DFT results

Measurements on SiO2 (tridymite) find a heat capacity of 44.4 J/(mol K) (298 K). Measurements on SiO2 (α-quartz, P3121) find a Grüneisen parameter of 0.69 (single crystal, 298 K) and a standard entropy of 41.5 J/(mol K) (298.15 K). With DFT-PBEsol, we obtain for beta-cristobalite SiO2 in I-42d a mean Grüneisen parameter at 300 K of 0.437, a heat capacity at constant pressure at 300 K of 45.45 J/(mol K) and an entropy at 298.15 K of 42.81 J/(mol K).

Measurements on PbTiO3 (P4mm) find a heat capacity of 104.4 J/(mol K) (macedonite, 298.15 K) and a standard entropy of 26.75 cal/(mol K) (distorted CaTiO3 type, 298 K). Calculations on macedonite (PbTiO3) with DFT-r2SCAN yield a mean Grüneisen parameter at 300 K of 0.042, a heat capacity at constant pressure at 300 K of 100.65 J/(mol K) and an entropy at 298.15 K of 120.30 J/(mol K).